Calculated properties

Ni2Cu3Pt3Al2 (No. 6) (cell parameters taken from Ni2Cu3Ag3Al2) was studied in r²SCAN (remark: doubtful: the result may have an error that comes from the set-up or the analysis), where its mean distance from the Pt site to its first shell of neighbours equals 2.753 Å.